First-principles data

1. cobalt ruthenium sulfide CoRuS2 (P-4m2): r2SCAN+rVV10 (remark: metallic, and in good metals electrons carry most of the heat) bulk over shear modulus 1.61, longitudinal sound speed 4.52 km/s, transverse sound speed 2.63 km/s, mean sound speed 2.92 km/s, Debye temperature 339 K, minimum lattice thermal conductivity 0.83 W/(m K)